Computed values

## Y₄AsP₂Se (#10), sulfur at the selenium position (SSe), 1 in every 4 substituted
PBEsol results
electronic DOS in a window of about ±0.4 eV centered on the Fermi energy: 0.224 states/eV per atom

## Pt₂K₃O₄ (#63), neutral vacant platinum site (VPt) (site 1 of 2), 36-atom supercell
PBEsol results
electronic DOS in a window of about ±0.4 eV centered on the Fermi energy: 0.619 states/eV per atom

## Sn₇Ge₄Si (#156), +1.6% isotropic strain within the (0001) plane
WC results
electronic DOS in a window of about ±0.4 eV centered on the Fermi energy: 0.123 states/eV per atom

## MnBi₂Pd₃O₈ (#2), lead at the bismuth position (PbBi), 1 in every 4 substituted
PBEsol results
electronic DOS in a window of about ±0.4 eV centered on the Fermi energy: 0.137 states/eV per atom
spin polarization near E_F: 0.70 %
total magnetization of the cell: 5.838 μ_B
maximum site-projected spin moment: 2.459 μ_B

## Ni₉Ti₂Sb (#123)
LDA results
electronic DOS in a window of about ±0.4 eV centered on the Fermi energy: 0.490 states/eV per atom

## YLaN₂ (#123), (3+3) SL
optB88-vdW results
electronic DOS in a window of about ±0.4 eV centered on the Fermi energy: 0.128 states/eV per atom

## Co₃Si (#139), arsenic at the silicon position (AsSi), 1 in every 8 substituted
PBEsol results
electronic DOS in a window of about ±0.4 eV centered on the Fermi energy: 1.254 states/eV per atom
spin polarization near E_F: -25.04 %
total magnetization of the cell: 20.26 μ_B
maximum site-projected spin moment: 1.229 μ_B

## Pt3Al (I4/mcm), Na substituting for Al, 1 in 8
HSE06 results
electronic DOS in a window of about ±0.4 eV centered on the Fermi energy: 0.501 states/eV per atom